At the HSE level, monoclinic Ga2AgS3I (Cm) shows a theoretical largest gap near EF of 2.097 eV and a theoretical gap between the highest occupied and lowest unoccupied levels of 2.097 eV.
At the r²SCAN level, cubic InAuAgMg (F-43m) shows an Ag 4d PDOS at EF (states/eV/Ag atom) of 0.031, an Au 5d PDOS at EF (states/eV/Au atom) of 0.054, an In 5s PDOS at EF (states/eV/In atom) of 0.071 and an In 5p PDOS at EF (states/eV/In atom) of 0.41.
According to r²SCAN, tetragonal ZnAgY2As2O2 (P-4m2) has a lightness in the CIE L*a*b* color space of 49, a CIELAB red-green coordinate a* of -7, a CIE 1976 b* coordinate of -15 and a C*ab of 17.
At the r²SCAN level, monoclinic La3Ge2Si2 (C2/m) shows an interband ε2 at 3 eV of 14 and an interband ε2 at 5 eV of 8.8.
At the r²SCAN+rVV10 level, C14H10O8 (C2/c) shows an energy above the convex hull of 248 meV/atom, a cohesive energy (E_coh) of 5.26 eV per atom and a crystal density of 1.64 g/cm³.
According to HSE06 + SOC, electrons in rhombohedral ordered Mg0.5Zn0.5Te (R3m) has a S at carrier concentration 1e+18 cm⁻³ and T = 600 K of -342 μV/K, a S at carrier concentration 1e+19 cm⁻³ and T = 600 K of -161 μV/K and a S at carrier concentration 1e+20 cm⁻³ and T = 600 K of -55 μV/K.
At the DFT-LDA level, a (100) slab of orthorhombic AuNaO2 (Cmcm) (3.6 Å thin film) (remark: doubtful: it includes the strain energy of another functional's geometry) shows an E_surf of 0.31 J/m2.
At the r²SCAN level, FePt4 (I4/m) shows a formation enthalpy of -0.19 eV per atom.
At the r²SCAN level, hexagonal CdBaGe (P6_3/mmc) shows a Vzz at the Ba nucleus of -1.77 ×10²¹ V/m², a quadrupole asymmetry parameter for barium of 0.00, a magnitude of e²qQ/h at the Ba site of 10.1 MHz, a highest ν_NQR(Ba) of 5.04 MHz, a Vzz at the Cd nucleus of 21.3 ×10²¹ V/m² and a quadrupole asymmetry parameter for cadmium of 0.00.
According to r²SCAN+U, eveite (Mn2AsO5H) has a Curie–Weiss θ of -86 K.
According to r²SCAN+rVV10 shifted to the HSE06 gap, monoclinic SnNpCsSe3 (P2_1/m) has a theoretical optical absorption onset relative to Eg of 0.66 eV, a photon energy hν at the 10 per micron onset of direct absorption of 2.32 eV, a 589 nm absorption coefficient due to k-conserving transitions of 4.8 per μm and an ideal solar cell efficiency for a 0.5 μm thick absorber with direct absorption only of 18.4 %.
According to HSE06 + SOC, electrons in orthorhombic MgCaBaAs2 (Cmc2_1) has a maximum PF/τ at 300 K with a Seebeck coefficient of at least 100 μV/K in magnitude of 3.6 ×10¹⁰ W/(m K² s), a maximum PF/τ at 600 K with a Seebeck coefficient of at least 100 μV/K in magnitude of 11 ×10¹⁰ W/(m K² s) and a maximum PF/τ at 900 K with a Seebeck coefficient of at least 100 μV/K in magnitude of 27 ×10¹⁰ W/(m K² s).
According to r²SCAN, hexagonal ZnPd6Sb2 (P-62m) has an interband ε2 at 0.5 eV of 70, an interband ε2 at 0.75 eV of 30, an interband ε2 at 1 eV of 29, an interband ε2 at 1.25 eV of 22, an interband ε2 at 1.5 eV of 22 and an interband ε2 at 2 eV of 21.
According to r²SCAN+rVV10 with HSE06 band edges, Sc_i in triclinic ScPSe3S (P-1) (defect formation energy minimized over growth conditions) has a defect formation energy at mid-gap of 2.80 eV.
According to GGA-PBEsol, SrPb2N2 (P-3m1) has a Voigt–Reuss–Hill shear modulus of 29.19 GPa, a polycrystalline Young's modulus (Hill) of 72.30 GPa, an elastic tensor component C11 of 134.3 GPa, an elastic tensor component C12 of 42.78 GPa and an elastic tensor component C13 of 19.04 GPa.
At the HSE level, monoclinic TiTlF4 (C2/c) shows a theoretical band gap Eg of 3.19 eV.
At the r²SCAN with HSE06 band edges level, F on Se's site in stannite Cu2CdGeSe4 (I-42m) (in the growth that favours it most) (remark: further charges may be stable) shows an energy of formation for net charge +1 with the electron chemical potential at the VBM of 0.79 eV and an energy of formation for net charge -1 with the electron chemical potential at the VBM of 2.34 eV.
At the phonons alone in r²SCAN, at 300 K level, monoclinic Dy2GeSe (C2/c) shows a r2SCAN electron mean free path at 300 K of 20.6 nm.
At the r²SCAN level, the 121Sb Mössbauer spectrum of tetragonal Pt6VSb (P4/mmm) shows a Sb IS vs. InSb of 0.74 mm/s, a quadrupolar coupling constant at the Sb nucleus of -0.46 mm/s, a Vzz at the Sb nucleus of 1.06 ×10²¹ V/m² and a quadrupole asymmetry parameter for antimony of 0.00.
According to HSE06 + SOC, electrons in LaAg3S3 (R-3) has a S at carrier concentration 1e+18 cm⁻³ and T = 300 K of -328 μV/K, a S at carrier concentration 1e+19 cm⁻³ and T = 300 K of -148 μV/K and a S at carrier concentration 1e+20 cm⁻³ and T = 300 K of -41 μV/K.
At the optB88-vdW level, tetragonal InVHf2 (P4/mmm) (+1% equibiaxial strain in (001), other strain components zero) shows a D(E) averaged from about 0.2 eV below to about 0.2 eV above EF of 1.108 states/eV per atom and an average vF of 2.742 10⁵ m/s.
At the GGA-PBEsol level, tetragonal RuCrZrTa (P4mm) shows an aggregate compressional wave velocity VP of 5.368 km/s, a transverse elastic wave velocity in the polycrystal of 2.778 km/s and a Debye temperature (elastic) of 369.8 K.
At the r²SCAN+U level, Gd3Fe4CmO12 (Pm) shows a per-atom electron population of the occupied Gd(5d) states of 1.2, a barycentre of the filled part of the Gd 5d band referenced to the valence band edge Ev of -3.17 eV, a per-atom electron population of the occupied Gd(4f) states of 7.1, a barycentre of the filled part of the Gd 4f band referenced to the valence band edge Ev of -2.93 eV, a per-atom electron population of the occupied Fe(3d) states of 5.7 and a barycentre of the filled part of the Fe 3d band referenced to the valence band edge Ev of -5.58 eV.
According to HSE, V on Te's site in V2Te2O9 (P21/c) (site 4e at 0.14 0.02 0.29) has a (1+/0) charge transition level above the VBM of 1.67 eV, a (1+/0) charge transition level below the CBM of 1.57 eV, a (0/1−) charge transition level above the VBM of 2.04 eV and a (0/1−) charge transition level below the CBM of 1.19 eV.